Computed values

cubic indium arsenide (space group F-43m) was studied in a search for surface states (r²SCAN+rVV10), where its calculated energy depth to which empty surface states extend into the bandgap equals 0.00 eV, its calculated extension of filled surface states into the gap from the valence band edge equals 0.00 eV and its calculated total in-gap energy width of surface states equals 0.00 eV.